Simulation summary

Hg2Mg3Se4Te (Imm2) by MACE-MPA-0 (machine-learned potential) → shear modulus (Hill average) 15.17 GPa, Young's modulus (Hill average) 40.38 GPa, Poisson's ratio (Hill average) 0.331, longitudinal speed of sound in a polycrystal 3.433 km/s, transverse speed of sound in a polycrystal 1.727 km/s, elastic Debye temperature 185.7 K
Ti2ZnN MAX phase, Hf dopant on a Ti site, 1-in-16 replacement by LDA → density of states within about 0.4 eV of the Fermi level 0.555 states/eV per atom
MgFe4Rh5 (P4/mmm) by r²SCAN → mean Bader charge (Mg) 1.58 e, mean Bader charge (Fe) 0.69 e, mean Bader charge (Rh) -0.87 e
U2Ta6O19 (Cmcm) by r²SCAN+U shifted to the HSE06 gap → refractive index at 589 nm (along a) 2.29, refractive index at 589 nm (along b) 2.19, refractive index at 589 nm (along c) 2.33
tripod kagome Gd3Mg2Sb3O14 by r²SCAN → electrons per atom (filled shells, Gd 5d) 1.1, band centre from the valence band top (filled shells, Gd 5d) -2.37 eV, electrons per atom (filled shells, Gd 4f) 7.1, band centre from the valence band top (filled shells, Gd 4f) -2.28 eV, electrons per atom (filled shells, Sb 5s) 0.7, band centre from the valence band top (filled shells, Sb 5s) -7.97 eV
TeAsCl (P3m1) by r²SCAN+D3(BJ) → bulk modulus 32 GPa
CaNi2In (Pmma) by r²SCAN → mean Bader charge (Ca) 1.32 e, mean Bader charge (Ni) -0.44 e, mean Bader charge (In) -0.44 e
Ti3InN (C2/m) by r²SCAN → resistivity times mean free path along worst axis 27.7 ×10⁻¹⁶ Ω m²
(100)-oriented LaIrAl3 surface (I4mm), film 8.6 angstroms in thickness by r²SCAN → mean distance to the nearest neighbour 2.589 Å, distance between the film's outermost nuclei 6.874 Å, shortest distance between two atoms 2.428 Å
TiNbWCu (Pmmm) by r²SCAN → density of states within about 0.2 eV of the Fermi level 0.834 states/eV per atom, mean Fermi velocity 3.753 10⁵ m/s, Drude plasma energy (mean over directions) 5.106 eV, resistivity times mean free path, ρλ (mean over directions) 8.599 10⁻¹⁶ Ω m²
Pd0.746Cu0.254 (Fm-3m), disordered solid solution by r²SCAN → mixing energy -46.3 meV/atom, interaction parameter -0.244 eV per shared site, net spin moment 0.00 μB/atom, density 11.22 g/cm³, volume above Vegard's law 0.9 %
In3AsSe6 (P-1) by r²SCAN+rVV10 → volume 27.3 Å³/atom